DFT results

Sr2HgGe in Fm-3m
functional: r2SCAN
remark: doubtful: two programs disagree under PBEsol
refractive index at 193 nm: 0.899